Computed values

LiCeNp2Se4 (P2/m, #10) by DFT-r2SCAN → magnetic moment per atom 1.26 μB/atom
RbIn2NpBr6 (R3, #146) by r2SCAN+rVV10 → magnetic moment per atom 0.40 μB/atom
CsGeI3 (R3m) by r2SCAN+rVV10 → magnetic moment per atom 0.00 μB/atom
La2SI2 (R-3m, #166) by rev-vdW-DF2 → magnetic moment per atom 0.00 μB/atom
SbAsO4 (P2_1/m, #11) by r2SCAN+D4 → magnetic moment per atom 0.00 μB/atom
NbMnAs (Pnma, #62) by DFT-r2SCAN → magnetic moment per atom 0.00 μB/atom
GdIrAl2 (Cmcm, #63) by DFT-r2SCAN → magnetic moment per atom 1.88 μB/atom
HfTi2Nb (P21/m) by DFT-r2SCAN → magnetic moment per atom 0.00 μB/atom